Simulation summary

1. LiTe3(211) surface [Im-3m]: r2SCAN+rVV10 surface energy 0.39 J/m²